DFT results

AgPd₅Al₄ (P4/mmm) by r2SCAN => unit cell volume (10 atoms) 145.7 Å³, volume per atom 14.57 Å³
Rb2PtH4 (I4/mmm) by r2SCAN => unit-cell volume (14 atoms) 292.0 Å³
BeAlB (F4̄3m) by r2SCAN+SOC => volume of the unit cell 121.3 Å³, number of atoms in the cell 12
Cs₂ScBr₅ (P4/mmm) by PET-OMAD-S (machine-learned potential) => volume of the unit cell 310.4 Å³, number of formula units Z 1, volume per atom 38.80 Å³
Ti2O3 (Ia-3) by LDA (remark: doubtful) => conventional cell volume 814.7 Å³, number of formula units Z 16
CrTeBr (Pmmn) by r2SCAN+rVV10 => unit-cell volume (Z = 2) 158.4 Å³, volume per atom 26.40 Å³
PdPtSbPb (P3m1) by PBE => unit-cell volume 88.11 Å³, number of atoms in the cell 4
Pt₂AgZn (P4/mmm) by PET-OMAD-S (machine-learned potential) => unit-cell volume (Z = 1) 59.23 Å³
Y₆Ni₂Ge (Immm) by r2SCAN => volume of the conventional unit cell (36 atoms) 891.7 Å³
ordered Zn₂Sn₀.₅Ge₀.₅O₄ (F4̄3m) by rigid-ion Morse (force field) => cell volume (56 atoms) 599.6 Å³
TiMoAlN (P6̄m2) by HSE06 => unit cell volume (8 atoms) 103.3 Å³
NaScSe2 (Fd-3m) by r2SCAN => conventional cell volume (64 atoms) 1453 Å³
BaEr₂NiO₅ (Immm) by r2SCAN => unit cell volume 242.6 Å³, number of atoms in the cell 18
Li₂In₂TeSe₃ (C2) by HSE06 => cell volume V 446.7 Å³, number of formula units Z 2
YFePt4 (P-6m2) by PBEsol => unit cell volume (Z = 1) 103.1 Å³, volume per atom 17.19 Å³
CNb₂ (P3̄m1) by PBEsol => unit cell volume 41.38 Å³, number of atoms in the cell 3, volume per atom 13.79 Å³
silver niobate (I4cm) by r2SCAN => unit cell volume 245.2 Å³, number of atoms in the cell 20, volume per atom 12.26 Å³
PbPtSeTe (R3m) by PET-OMAD-S (machine-learned potential) => unit cell volume (hexagonal axes, 12 atoms) 290.7 Å³
SnSi3CGe3 (P3m1) by r2SCAN => unit cell volume 159.2 Å³, number of formula units Z 1
Ni₃Ag₃Sn₂ (P4mm) by PBEsol => unit-cell volume (Z = 1) 121.8 Å³
HfZr₃O₈ (P4̄m2) by rev-vdW-DF2 => unit cell volume 134.8 Å³, number of formula units Z 1, volume per atom 11.23 Å³
BiScSnO₅ (P2₁2₁2₁) by r2SCAN+rVV10 => volume of the conventional unit cell (32 atoms) 409.3 Å³, volume per atom 12.79 Å³
PtVTe4 (P2/m) by r2SCAN+rVV10 => cell volume (Z = 1) 155.5 Å³
rubidium molybdate (C2/m) by r2SCAN+rVV10 => unit-cell volume 548.2 Å³, number of atoms in the cell 28
Sr2Nb3O8 (C2/m) by MACE-MPA-0 (machine-learned potential) => unit cell volume (Z = 2) 382.6 Å³
Pb2U3Se8 (C2/m) by r2SCAN+rVV10 => volume of the conventional unit cell (Z = 2) 831.7 Å³, volume per atom 31.99 Å³
La₄Rh₇P₆ (Im3̄m) by r2SCAN => unit cell volume (Z = 2) 604.2 Å³
YCoGe (Pnma) by PBEsol => cell volume V 201.8 Å³, number of atoms in the cell 12
Mg₁₄CrCu (Amm2) by r2SCAN => conventional cell volume (32 atoms) 673.6 Å³
Sn₆Te₃SeS₄ (P1) by PBEsol => unit-cell volume 389.6 Å³, number of formula units Z 1
TiY2Ge2 (P4/mbm) by PBE => volume of the unit cell (10 atoms) 218.7 Å³, volume per atom 21.87 Å³
BaAgTiRuO₆ (P4mm) by r2SCAN => volume of the conventional unit cell (Z = 1) 124.4 Å³, volume per atom 12.44 Å³